First-principles data

ordered Ga0.875Al0.125Sb (F-43m, #216), Mg substitutional on Al (Mg_Al); DD-RSH-CAM; transition level above valence band (0/-1) 0.02 eV; transition level below conduction band (0/-1) 1.01 eV
ZrCuIn (F-43m); MACE-MPA-0 (machine-learned potential); shear modulus (Hill average) 45.17 GPa; Young's modulus (Hill average) 116.0 GPa; elastic constant C11 155.7 GPa; elastic constant C12 56.52 GPa; elastic constant C44 42.43 GPa; Poisson's ratio (Hill average) 0.284
GST124 (GeSb2Te4) (R3m, #160), Ge monovacancy (V_Ge), at the allowed chemical potentials that minimize its formation energy; r²SCAN+rVV10 with HSE06 band edges (remark: further charges may be stable); formation energy with Fermi level in mid gap 0.07 eV
AlIn3P4 (P-43m), -1% uniaxial strain along [111]; PBEsol (remark: without LO-TO splitting); highest zone-center phonon 400 cm⁻¹
Ba3Cu3Sc3InO12 (I222, #23); r2SCAN; magnetisation 0.12 T
TiNb3Mo4 (Pmmm, #47); r2SCAN; electrons per atom (filled shells, Ti 3d) 2.8; band centre from the Fermi level (filled shells, Ti 3d) -1.35 eV; electrons per atom (filled shells, Nb 4d) 4.2; band centre from the Fermi level (filled shells, Nb 4d) -2.07 eV; electrons per atom (filled shells, Mo 4d) 5.3; band centre from the Fermi level (filled shells, Mo 4d) -1.89 eV
NiAs-type PtSb (P63/mmc); r2SCAN; plasma energy 6.5 eV; root mean square Fermi speed 0.86 ×10⁶ m/s; states of both spins at Fermi level 0.46 per eV per atom; electron phonon coupling lambda 0.66; transport electron phonon coupling 0.68; phonon energy below which half of the transport coupling lies 7.2 meV
CoBiS (Pmn2_1, #31); HSE06 (remark: doubtful); computed smallest direct gap 0.539 eV
MoNi3 (P63/mmc); HSE06; bulk modulus 249 GPa
a-S35Sb33Ge32; r²SCAN+rVV10 (remark: a learned potential made the glass); density 4.58 g/cm³
ordered ZrSe1.5S0.5 (Pmn2_1, #31), evaluated at temperature T = 600 K; r²SCAN+rVV10; lattice thermal conductivity (a) 4.4 W/(m K); lattice thermal conductivity (b) 4.0 W/(m K); lattice thermal conductivity (c) 0.81 W/(m K)
Li7Co5O12 (P-1); HSE06; sizes of the largest moments within atomic spheres (Co) 0.94 μB
scandium monotelluride (ScTe) (P6_3/mmc, #194), (0001) facet, terminated by half a layer of Te, with Sc beneath; r2SCAN; outer atoms move out from slab middle (Te) 0.04 Å
β-Al1.25In0.25Ga0.5O3/β-Al0.5Ga1.5O3 on β-Ga2O3(010); a dielectric-dependent hybrid with spin–orbit coupling; electron barrier from the first layer into the second -0.278 eV; computed first layer's gap 5.919 eV; computed second layer's gap 5.440 eV
In2USnTe4 (P2/m, #10); r²SCAN+rVV10; field gradient Vzz (Sn) 3.84 ×10²¹ V/m²; field gradient's asymmetry (Sn) 0.05
Sc2WO6 (P4_2/mnm, #136), F substitutional on O (F_O), Wyckoff position 4f (0.29, 0.29, 0), growth conditions most favorable for the defect; r²SCAN with HSE06 band edges (remark: further charges may be stable); formation energy with Fermi level in mid gap -0.66 eV
LiAg2SbS4 (I-4, #82), under uniaxial strain of +1% in the [110] direction; HSE06; lowest optical phonon at the zone centre (negative if imaginary) 34.16 cm⁻¹
AlB2-type niobium diboride (P6/mmm, #191), +3.6% shear deformation between [11-20] and [0001]; MACE-MPA-0 (machine-learned potential) (remark: without LO-TO splitting); highest zone-center phonon 764 cm⁻¹
Ir9HgSn8Sb2 (P-3m1, #164); r2SCAN; volume 20 Å³ per atom
W18O49 (P2/m); r²SCAN+U; states at the Fermi level 0.093 per eV per atom
SrIn2P2 (P21/m); r²SCAN+rVV10; elastic constant (C46) 1.9 GPa
Ag2GaBO4 (I-4, #82), Ag monovacancy (V_Ag), Wyckoff position 2c at (0, 0.5, 0.25); DD-RSH-CAM; transition level above valence band (0/-1) 1.13 eV; transition level below conduction band (0/-1) 2.08 eV
Tl2AgCuSe4 (I-4); r²SCAN+rVV10; bulk modulus 54 GPa
ordered MoSe0.5S1.5(0001) slab (P-6m2, #187), Se-terminated, with Mo beneath and, on the other side, S-terminated, with Mo, S, S, Mo, S and S beneath; r²SCAN+rVV10; mean surface energy 0.20 J/m²; cleavage energy 25.2 meV/Å²; mean tensile surface stress averaged over directions 0.0 N/m
SrSnOSe (Pnma, #62); r²SCAN+rVV10; energy above hull 116 meV/atom; cohesive energy 4.57 eV/atom; density 5.21 g/cm³; formation energy with spin-orbit coupling -1.825 eV/atom
yttrium oxyfluoride (YOF) (Fddd, #70); r2SCAN; elastic constant (C44) 87.5 GPa; elastic constant (C55) 49.0 GPa; elastic constant (C66) 56.0 GPa
SrLa2S2H4 (I4/mmm, #139); r2SCAN; computed band gap 1.5 eV
Pb4ZnS5 (I4, #79), using the Pb4CdS5 cell parameters; DD-PBE0; computed smallest direct gap 1.786 eV
Ccce AuSn4(010) on P4/nmm Bi2OS2(001); r²SCAN+rVV10; shortest distance across 2.53 Å; interface dipole 0.0610 eV
germania (GeO2), Ag_i migration, α-quartz, +1 charge state; RPA+ on HSE06's orbitals (remark: this method missed its lab check); migration barrier (along [0 0 1]) 0.16 eV
KTbGeS4 (P21); r²SCAN+rVV10 and r²SCAN (remark: signs depend on the cell's orientation); piezoelectric strain coefficient (d34) -5.7 pC/N; piezoelectric strain coefficient (d36) 1.7 pC/N
NbPt2 on GaN(10-10); r²SCAN with HSE06 band edges (remark: this method failed its lab check); electron barrier 1.13 eV; hole barrier 2.02 eV